compound & space group & functional & remark & result \\
\hline
tetragonal AuRh$_2$Co & I$\bar{4}$m2, no. 119 & r2SCAN & another spin order may be lower & total spin moment 4.15 μB per formula unit \\
hexagonal Pt$_5$Ca & P6/mmm, no. 191 & r2SCAN & - & net moment per formula unit 0.00 μB \\